[DFT-r2SCAN] Ag2UO2F4 [C2/m]: mean atoms-in-molecules (AIM) basin volume for Ag = 18.4 Å3, mean atoms-in-molecules (AIM) basin volume for U = 14.4 Å3, mean atoms-in-molecules (AIM) basin volume for O = 13.1 Å3, mean atoms-in-molecules (AIM) basin volume for F = 12.4 Å3
[r2SCAN+rVV10] RbPr2CuS4 [Cmcm, orthorhombic]: hole effective mass along the a axis = 0.84 mₑ, hole effective mass along the c axis = 2.5 mₑ, hole effective mass along the b axis = 7.2 mₑ
[DFT-r2SCAN] Sc0.75Zr0.25Au3 [Pmmn, orthorhombic], disordered solid solution: average volume per atom = 18 Å³/atom
[DFT-r2SCAN] La3Mg3Ir2Pt [P-62m, hexagonal]: magnitude of the Mg quadrupole coupling constant = 3.56 MHz, highest-frequency Mg NQR line = 1.00 MHz